r2SCAN+U run on BaCoSe2O8 (space group R-3) finished: magnetic moment on the cobalt atom = 2.65 Bohr magnetons
r2SCAN run on NiCaAs2 (space group Cmcm) finished: wavelength at the reflectance minimum = 390 nm, reflectance at the local minimum of the reflection spectrum = 38 %
r2SCAN run on CuZr2Mg (space group P4mm) finished: nearest-neighbour bond length d(Mg–Cu) = 2.74 Å, nearest-neighbour bond length d(Zr–Cu) = 2.83 Å, distance between nearest zirconium atoms = 3.13 Å
r2SCAN+rVV10 run on PaSeCl2 (space group P2_1/m) finished: volume = 30.6 Å³ per atom
r2SCAN run on CaIr2Si (space group I41/amd) finished: Ca 3d partial density of states at the Fermi level per eV per Ca atom = 0.19, Ir 5d partial density of states at the Fermi level per eV per Ir atom = 0.41, Si 3p partial density of states at the Fermi level per eV per Si atom = 0.18
r2SCAN+rVV10 run on MgLi4Si2 (space group R-3m) finished: volume = 14.6 Å³ per atom
r2SCAN run on GaIrFeTa (space group F-43m) finished: C11 = 285 GPa, C12 = 195 GPa, C44 = 119 GPa
r2SCAN with HSE06 band edges run on MgP2 (space group P43212), O on P's site, site 8b at 0.2 0.72 0.44 finished: E(+/0) - E_VBM = 1.05 eV, E_CBM - E(+/0) = 1.11 eV, E(0/-) - E_VBM = 1.35 eV, E_CBM - E(0/-) = 0.80 eV
r2SCAN with HSE06 band edges run on ZnCs3H5 (space group I4/mcm), manganese-for-zinc substitution finished: zero-phonon transition energy for electron capture by the q = +1 defect = 3.40 eV, relaxation energy E_rel (electron capture, initial charge +1) = 1.60 eV, avg. phonon energy (e⁻ capture at q = +1) = 71 meV, classical CC-diagram barrier to nonradiative electron trapping by a defect of charge +1 = 0.51 eV, emission peak energy for radiative electron capture in charge state +1 = 1.80 eV, photoluminescence linewidth at 300 K for recombination of a conduction-band electron with the defect in charge state +1 = 0.85 eV
r2SCAN+rVV10 shifted to the HSE06 gap run on TlHCl4 (space group C2/c) finished: refractive index along the b axis at 589 nm = 1.83, refractive index (589 nm, 39° from c) = 1.84, index of refraction at 44° to the a-axis for a wavelength of 589 nm = 2.00
BEEF-vdW, with its ensemble's spread run on tephroite (Mn2SiO4) finished: formation energy = -2.09 eV per atom; vs measured: formation enthalpy = -1730.5 kJ/mol (298 K)
r2SCAN with HSE06's shift run on non-crystalline Ge0.28Sb0.39Se0.33 (remark: a learned potential made the glass) finished: refractive index at 1550 nm = 4.751